Mn₀.₂₅Sc₀.₇₅IrSi (No. 62), random mixed crystal | r2SCAN meta-GGA | mixing energy 17.7 meV/atom | interaction parameter 0.283 eV per shared site | density 9.55 g/cm³ | volume above Vegard's law 0.3 %
ZnPt₆Sc (No. 123) | r2SCAN meta-GGA | states at Fermi level with spin-orbit coupling 0.72 per eV per atom | cohesive energy with spin-orbit coupling 5.27 eV/atom